Computed values

When R-3m Y2C(0001) on F-43m ZnTe(110) is calculated with r2SCAN+rVV10 with HSE06 band edges (remark: this method failed a lab check: a barrier's change between two metals on one substrate), the Schottky barrier Φ_n is 1.02 eV and the Schottky barrier Φ_p is 1.02 eV.
When a ScNi(111) slab [Pm-3m, cubic] (terminated by a half-occupied layer of Ni, with Sc beneath) is calculated with DFT (r2SCAN), the WF is 3.31 eV.
When a sheet of Co2AsTe2 (two layers, turned 180°, Te over Te) is calculated with rVV10, the DOS near E_F (about ±0.2 eV) is 0.610 states/eV per atom and the adhesion energy between the two layers is 0.362 J/m^2.
When Pt6Zn8Al [R-3, rhombohedral] is calculated with DFT (PBEsol), the E_f is -0.45 eV atom⁻¹.